Calculated properties

With r2SCAN with HSE06 band edges, we obtain for F substituting for O in In2MoO6 (P4_2/mnm) (Wyckoff position 4f (0.28, 0.28, 0)) (remark: further charges may be stable; Its formation energy is below zero at every Fermi level, so either the crystal takes up this defect in bulk, or a competing phase that would limit it isn't listed) a transition level above valence band (+1/0) of 2.16 eV and a transition level below conduction band (+1/0) of 0.15 eV. With r2SCAN, we obtain for AlAuPtTi (F-43m) an interband ε2 (3 eV) of 17 and an interband ε2 (5 eV) of 14.